DFT results

compound & symmetry & case & functional & remark & result & measured \\
\hline
SrAuAl₄ & Cmcm, No. 63 & - & r²SCAN & - & principal EFG component Vzz at the Sr site 4.56 ×10²¹ V/m²; ηQ(Sr) 0.10; Sr quadrupolar coupling constant CQ (absolute value) 33.6 MHz; highest nuclear quadrupole resonance frequency of strontium 5.60 MHz & - \\
CaFeAl₉ & P6₃/mmc, No. 194 & - & r²SCAN & - & volume-normalized absorption cross section of a small nanosphere in water (400–700 nm) 8.8 μm²/μm³; volume-normalized absorption cross section of a small nanosphere in water (700–1350 nm) 3.3 μm²/μm³ & - \\
Sb₂Te(0001) on an AlGaN₂(100) [wurtzite (11-20)] substrate & - & - & r2SCAN+rVV10 & - & minimum distance across the interface d_min 2.37 Å; interfacial dipole energy -0.18 eV & - \\
Ga₃VO₇ & R3m, No. 160 & - & r²SCAN & signs depend on the cell's orientation & NLO coefficient d33 9.68 pm/V; NLO coefficient d22 -2.26 pm/V; NLO coefficient d31 -0.99 pm/V & - \\
CeRuIn₂ & Cmcm, No. 63 & - & r²SCAN & - & interband imaginary permittivity ε″ at 0.5 eV 37; interband imaginary permittivity ε″ at 0.75 eV 26; interband imaginary permittivity ε″ at 1 eV 29; interband imaginary permittivity ε″ at 1.25 eV 25; interband imaginary permittivity ε″ at 1.5 eV 25; interband imaginary permittivity ε″ at 2 eV 22 & - \\
ordered Cu₂Se₂.₅S₀.₅ & Pmmn, No. 59 & - & r²SCAN & - & plasma frequency 3.01 eV; RMS Fermi velocity 3.16 ×10⁵ m/s; bulk resistivity × electron mean free path 18.2 ×10⁻¹⁶ Ω m²; minimum plasma energy ħω_p 2.71 eV; ħω_p (max) 3.40 eV; resistivity × MFP along the best axis 15.4 ×10⁻¹⁶ Ω m² & - \\
hexagonal MoTe₂(0001) on a CuBSe₂(110) substrate & - & - & r2SCAN+rVV10 & - & ideal work of separation (W_sep) 0.262 J/m2; minimum distance across the interface d_min 3.52 Å; interfacial dipole energy 0.0564 eV & - \\
CaPd₃Pt₂ & P6/mmm, No. 191 & - & r²SCAN & - & formation enthalpy -0.42 eV atom⁻¹ & - \\
ScIr₂ on SiGe(110) & - & - & r2SCAN with HSE06 band edges & this method failed its lab check & electron injection barrier 0.72 eV; hole injection barrier 0.32 eV & - \\
glassy Si₄N₂O₅ & - & F atom occupying an O site, site-averaged & HSE & this method failed its lab check in oxides; a learned potential made the glass; HSE06 spreads holes too much in silica; the carrier often lies away from the defect & (+1/0) CTL above the VBM 3.01 eV; donor ionization energy (+1/0) 2.45 eV; (+1/-1) CTL above the VBM 3.34 eV; (+1/-1) CTL below the CBM 2.11 eV & - \\
BaGa₂SiS₆ & P1, No. 1 & negative charge carriers (e⁻) & HSE06 with spin–orbit coupling & - & absolute Seebeck coefficient S(T = 900 K) at doping level N = 1e+18 cm⁻³ -588 μV/K; absolute Seebeck coefficient S(T = 900 K) at doping level N = 1e+19 cm⁻³ -392 μV/K; absolute Seebeck coefficient S(T = 900 K) at doping level N = 1e+20 cm⁻³ -215 μV/K; absolute Seebeck coefficient S(T = 900 K) at doping level N = 1e+21 cm⁻³ -100 μV/K & - \\
Na₄SnS₄ & P4̄2₁c, No. 114 & - & r²SCAN & - & mean atoms-in-molecules (AIM) basin volume for Na 10.2 Å^3; mean atoms-in-molecules (AIM) basin volume for Sn 18.3 Å^3; mean atoms-in-molecules (AIM) basin volume for S 38.6 Å^3 & - \\
Ca₄Ni₃Zn & Pmm2, No. 25 & - & r²SCAN & - & K0 43 GPa & - \\
C₁₇H₁₃IN₂O₂Pd & P1̄, No. 2 & - & r2SCAN+rVV10 & - & per-atom electron population of the occupied N(2p) states 3.4; normalized first moment of the occupied N 2p projected density of states about the VBM -5.15 eV; per-atom electron population of the occupied H(1s) states 0.7; normalized first moment of the occupied H 1s projected density of states about the VBM -6.34 eV; per-atom electron population of the occupied Pd(4d) states 8.9; normalized first moment of the occupied Pd 4d projected density of states about the VBM -1.67 eV & - \\
SrMg₃SiN₄ & I4₁/a, No. 88 & - & HSE & - & theoretical bandgap energy 3.76 eV & band gap = 3.9 eV \\
antiperovskite La₃AlC & - & - & r2SCAN+rVV10 & - & cell volume per atom 28.1 A^3/atom & - \\
EuAg₂Si₂ & I4/mmm, No. 139 & - & GGA-PBEsol & - & lowest zone-center optical phonon frequency (negative if imaginary) 102.0 cm-1 & - \\
Sr2AgP & R-3m & - & MACE-MPA-0 (machine-learned potential) & - & lowest zone-center optical phonon frequency (negative if imaginary) 72.31 cm-1 & - \\
Mg₂B₂C & C2/m, No. 12 & - & HSE & doubtful & formation enthalpy 0.38 eV atom⁻¹ & - \\
ordered Mg₀.₅Cd₀.₂₅Hg₀.₂₅S₀.₅Se₀.₅ & Pmm2, No. 25 & +3% (010) biaxial strain, out-of-plane dimension fixed & r²SCAN & - & lowest zone-center optical phonon frequency (negative if imaginary) 32.07 cm-1; ⟨ε∞⟩ 5.532; n∞ (orientational average) 2.352 & - \\
stannite Ag₂ZnSnTe₄ & - & Mössbauer hyperfine parameters of 119Sn & r2SCAN+rVV10 & - & Sn IS vs. CaSnO₃ or SnO₂ 1.97 mm/s; QS(Sn) -0.16 mm/s; principal EFG component Vzz at the Sn site 1.87 ×10²¹ V/m²; ηQ(Sn) 0.00 & - \\
Rh₂Co₃ & Fmmm, No. 69 & P = 5 GPa & r²SCAN & - & net magnetic moment μ 1.43 μB per atom & - \\
amorphous La2Hf2O7 & - & Ce on Hf's site, mean over sites & HSE & this method failed its lab check; a learned potential made the glass & (+1/0) CTL above the VBM 0.80 eV; donor ionization energy (+1/0) 4.54 eV; acceptor ionization energy (0/-1) 3.24 eV; (0/-1) CTL below the CBM 2.09 eV & - \\
ordered Mg₀.₅Hg₀.₅SnP₂ & I4̄, No. 82 & Eu atom occupying a Hg lattice site & r2SCAN+rVV10 with HSE06 band edges & - & number of unpaired electrons per defect of charge +1 6; number of unpaired electrons per defect of charge 0 7 & - \\
FeAl₂S₄ & P3̄m1, No. 164 & temperature: 300, mass of: Al, mass: 69.7 & Boltzmann equation in r2SCAN+rVV10, with Al's mass set to 69.7 & without scattering by spins & directionally averaged κL at 300 K from the r2SCAN phonon BTE with one element's mass altered 7.81 W/(m·K); lattice thermal conductivity along the most conductive direction at 300 K (BTE, r2SCAN, atomic mass of one element changed) 10.86 W/(m·K); κ_lat along the lowest-conductivity axis (T = 300 K, BTE, r²SCAN, mass of one atomic species changed) 1.70 W/(m·K); lattice thermal conductivity anisotropy κ_max/κ_min at 300 K with one element's mass changed (BTE, r2SCAN) 6.40; isotopically pure average lattice thermal conductivity at 300 K (r2SCAN, BTE, one element's mass changed) 7.85 W/(m·K); a-axis lattice thermal conductivity κ_lat at 300 K with mass substitution on one element (r2SCAN, phonon BTE) 10.86 W/(m·K) & - \\
LaAmCl6 & P-6 & - & r2SCAN+rVV10 & - & Nv at 300 K 1.6e+20 per cm³; energy offset ΔE to the next same-spin valence band 0.07 eV; magnitude of the VBM offset between spin channels 0.84 eV & - \\
Ca3Y3Bi2Se4 & P-3m1 & (01-13) surface & r2SCAN+rVV10 & - & work function φ 2.78 eV & - \\
Y2HfSi & P42/n & - & r²SCAN & - & cell volume per atom 24.3 A^3/atom & - \\
Bi6MgO4(PO4)4 & P-1 & - & r²SCAN & - & 11 component of the elastic stiffness tensor in Voigt notation 131 GPa; 12 component of the elastic stiffness tensor in Voigt notation 38.7 GPa; 13 component of the elastic stiffness tensor in Voigt notation 41.4 GPa; 22 component of the elastic stiffness tensor in Voigt notation 154 GPa; 23 component of the elastic stiffness tensor in Voigt notation 51.7 GPa; 33 component of the elastic stiffness tensor in Voigt notation 99.0 GPa & - \\
Ti4N3 & R-3m & - & r²SCAN & - & plasma frequency 3.6 eV; rms Fermi velocity √⟨v_F²⟩ 0.34 ×10⁶ m/s; ħω_ln 35 meV; Allen–Dynes root-mean-square phonon frequency ω2 43 meV; λ⟨ω²⟩ 950 meV²; median phonon energy weighted by α²F(ω)/ω 32 meV & - \\
TiTaB₃ & Cmcm, No. 63 & - & r²SCAN & - & color coordinate L* 77; CIELAB red-green coordinate a* 1; CIELAB b* (+ yellow, − blue) 2; C* (CIELAB color) 2 & - \\
Ba₃FeTiN₄ & P2₁/m, No. 11 & - & r²SCAN & - & net magnetic moment μ 0.00 μB per atom & - \\